Calculated properties

| crystal | symmetry | theory | result |
|---|---|---|---|
| Sr2AsF | Pnma | r2SCAN meta-GGA | theoretical density 4.29 g/cm^3; formation energy with respect to competing phases -4 meV atom⁻¹; E_coh per atom 4.27 eV/atom |
| BeCl6CuTl2 | #2 | r2SCAN+rVV10 | theoretical density 4.72 g/cm^3; formation energy with respect to competing phases 11 meV atom⁻¹; E_coh per atom 3.32 eV/atom |
| ordered Na0.25Li0.75BF4 | #10 | DFT (PBEsol) | theoretical density 2.43 g/cm^3 |
| B2Ir5Sc2Ti | #127 | r2SCAN meta-GGA | theoretical density 13.67 g/cm^3; formation energy with respect to competing phases -30 meV atom⁻¹; E_coh per atom 7.05 eV/atom; N(EF) 0.24 per eV per atom |
| LuPt3 | #194 | DFT (PBE) | theoretical density 18.44 g/cm^3; formation energy with respect to competing phases 29 meV atom⁻¹; E_coh per atom 6.19 eV/atom; N(EF) 0.85 per eV per atom |
| Zr5Os4Cu | P4/nmm | r2SCAN meta-GGA | theoretical density 12.14 g/cm^3; formation energy with respect to competing phases -3 meV atom⁻¹; E_coh per atom 7.01 eV/atom; N(EF) 0.36 per eV per atom |
| Ag2Cs4Te3 | #42 | r2SCAN meta-GGA | theoretical density 4.03 g/cm^3; E_coh per atom 2.59 eV/atom |
| FeMnO6Sr2 | #9 | r2SCAN+U | theoretical density 5.31 g/cm^3; formation energy with respect to competing phases 42 meV atom⁻¹ |
| Bi3LaSnTi3 | #69 | r2SCAN meta-GGA | theoretical density 8.76 g/cm^3; formation energy with respect to competing phases 5 meV atom⁻¹; E_coh per atom 4.07 eV/atom; N(EF) 0.60 per eV per atom |
| CoSnY | #62 | DFT (PBE) | theoretical density 7.20 g/cm^3; formation energy with respect to competing phases 14 meV atom⁻¹; E_coh per atom 4.62 eV/atom; N(EF) 0.77 per eV per atom |
| As3Mo3Rb2 | #187 | r2SCAN+rVV10 | theoretical density 5.47 g/cm^3; formation energy with respect to competing phases -13 meV atom⁻¹; E_coh per atom 4.02 eV/atom; N(EF) 0.34 per eV per atom |
| CrCs4OsP4 | #12 | r2SCAN+rVV10 | theoretical density 4.68 g/cm^3; formation energy with respect to competing phases 47 meV atom⁻¹; E_coh per atom 3.44 eV/atom; N(EF) 0.41 per eV per atom |
| thallium(I) orthovanadate | #44 | r2SCAN+rVV10 | theoretical density 8.01 g/cm^3; formation energy with respect to competing phases -32 meV atom⁻¹; E_coh per atom 4.61 eV/atom |
| AgO3Sr2 | #71 | r2SCAN meta-GGA | theoretical density 5.85 g/cm^3; formation energy with respect to competing phases -10 meV atom⁻¹; E_coh per atom 4.61 eV/atom; N(EF) 0.10 per eV per atom |
| YPd2Si2 | I4/mmm | r2SCAN meta-GGA | theoretical density 7.01 g/cm^3; E_coh per atom 5.31 eV/atom; N(EF) 0.42 per eV per atom |
| Li2BC | P3m1 | r2SCAN meta-GGA | theoretical density 1.52 g/cm^3; formation energy with respect to competing phases 14 meV atom⁻¹; E_coh per atom 4.56 eV/atom; N(EF) 0.13 per eV per atom |